Simulation summary

## rock salt hafnium(IV) carbide
DFT (r2SCAN) results
one-dimensional r.m.s. amplitude of vibration of hafnium atoms at 298 K: 0.046 Å
one-dimensional r.m.s. amplitude of vibration of carbon atoms at 298 K: 0.058 Å